Simulation summary

formula, space group, case, theory, remark, result
tetragonal germanium dioxide, -, Ga_{Ge}–Al_{Ge}, PBE0, -, binding energy (positive if they attract) (Al_Ge(0) + Ga_Ge(0) → Al_Ge–Ga_Ge(0)) 0.26 eV; binding energy (positive if they attract) (Al_Ge(0) + Ga_Ge(-1) → Al_Ge–Ga_Ge(-1)) 0.25 eV; binding energy (positive if they attract) (Al_Ge(-1) + Ga_Ge(-1) → Al_Ge–Ga_Ge(-2)) -0.36 eV
monoclinic hafnium oxide, P21/c, Sn_{Hf}–Ba_{Hf}, HSE06, -, binding energy (positive if they attract) (Fermi level at mid-gap) 0.35 eV
wurtzite aluminum nitride, -, N_{i}–Ga_{Al}, r²SCAN, -, binding energy (positive if they attract) (Ga_Al(0) + N_i(+3) → Ga_Al–N_i(+3)) 0.32 eV; binding energy (positive if they attract) (Ga_Al(0) + N_i(+2) → Ga_Al–N_i(+2)) 0.14 eV; binding energy (positive if they attract) (Ga_Al(0) + N_i(+1) → Ga_Al–N_i(+1)) 0.00 eV; binding energy (positive if they attract) (Ga_Al(0) + N_i(0) → Ga_Al–N_i(0)) -0.06 eV; binding energy (positive if they attract) (Ga_Al(0) + N_i(-1) → Ga_Al–N_i(-1)) -0.05 eV; binding energy (positive if they attract) (Ga_Al(0) + N_i(-3) → Ga_Al–N_i(-3)) 0.02 eV
low quartz (silica), -, F_{i}–F_{O}, HSE06, F_i can rearrange into a lower defect, binding energy (positive if they attract) (Fermi level at mid-gap) 3.17 eV; binding energy (positive if they attract) (Fermi level at the conduction band's bottom) -0.61 eV
fluorite calcium fluoride, -, O_{F}–Na_{Ca}, HSE06, -, binding energy (positive if they attract) (Fermi level at mid-gap) -0.43 eV; binding energy (positive if they attract) (Fermi level at the conduction band's bottom) -0.95 eV
hexagonal boron nitride, -, H_{i}–H_{i}, HSE06, -, binding energy (positive if they attract) (Fermi level at mid-gap) 2.35 eV; binding energy (positive if they attract) (Fermi level at the conduction band's bottom) -0.77 eV; binding energy (positive if they attract) (between neutral defects) 4.03 eV
m-zirconia, -, v_{Zr}–Ti_{Zr}, PBE0, some electrons of Ti_Zr–v_Zr(-5) may be the host's own; Ti_Zr–v_Zr(-5) may not be converged; Ti_Zr–v_Zr can rearrange into a lower defect; v_Zr can rearrange into a lower defect, binding energy (positive if they attract) (Ti_Zr(-1) + v_Zr(-4) → Ti_Zr–v_Zr(-5)) -0.46 eV
α-alumina, -, N_{O}–N_{O}, HSE06, N_O–N_O(+4) may not be converged; the host may rearrange around N_O–N_O(+4); N_O(+4) may not be converged, binding energy (positive if they attract) (Fermi level at the valence band's top) -0.04 eV
2H-tungsten diselenide, P63/mmc, Re_{W}–Cl_{Se}, r²SCAN, the donor level of Re_W is probably too deep, binding energy (positive if they attract) (Cl_Se(+1) + Re_W(+1) → Cl_Se–Re_W(+2)) -0.64 eV; binding energy (positive if they attract) (Cl_Se(+1) + Re_W(0) → Cl_Se–Re_W(+1)) 0.19 eV
alpha-germanium, -, As_{Ge}–Al_{Ge}, HSE06, -, binding energy (positive if they attract) (Al_Ge(-1) + As_Ge(+1) → Al_Ge–As_Ge(0)) 0.60 eV
ordered Hf0.5Zr0.5O2, Pc, "Si_{Hf}–Al_{Hf}, long-range-ordered alloy", HSE06, the host may rearrange around Al_Hf–Si_Hf(+1), binding energy (positive if they attract) (Al_Hf(0) + Si_Hf(+1) → Al_Hf–Si_Hf(+1)) 0.48 eV
zincite (zinc oxide), -, Sn_{Zn}–Cu_{Zn}, HSE06, -, binding energy (positive if they attract) (Fermi level at the valence band's top) -0.01 eV; binding energy (positive if they attract) (Fermi level at mid-gap) 0.18 eV; binding energy (positive if they attract) (Fermi level at the conduction band's bottom) 0.71 eV; binding energy (positive if they attract) (between neutral defects) 0.71 eV